First-principles data

According to DFT (r2SCAN), Fe5AlSi4 (Cmmm) has a density of 6.73 g/cm³, an energy above competing phases of 7 meV/atom, a cohesive energy of 4.85 eV/atom and a states at Fermi level of 0.16 per eV per atom.
According to r²SCAN+U, BaMnFe3O7 (P21) has a density of 4.90 g/cm³ and an energy above competing phases of 11 meV/atom.